When monoclinic OsCrLa2O6 [P2_1/c] is calculated with DFT-r2SCAN, the unit cell volume is 245.8 Å³ and the number of atoms in the cell is 20.
When RbInTe2 [I4/mcm] is calculated with r²SCAN+rVV10, the volume of the unit cell is 574.6 Å³ and the number of formula units Z is 4.
When monoclinic aluminium selenide [Cc] is calculated with PBEsol+D3(BJ), the volume of the unit cell (20 atoms) is 466.3 Å³.
When tetragonal TaZrN [P4/nmm] is calculated with DFT (LDA), the cell volume V (6 atoms) is 82.76 Å³.